When BaAuN [C2/m] is calculated with r2SCAN+rVV10, the plasma frequency ωp is 0.82 eV, the rms band velocity at the Fermi level is 2.30 ×10⁵ m/s, the resistivity–mean free path product (ρλ) is 183 ×10⁻¹⁶ Ω m², the lowest free-carrier plasma energy is 0.64 eV, the maximum plasma frequency is 1.06 eV and the best-axis ρλ is 118 ×10⁻¹⁶ Ω m².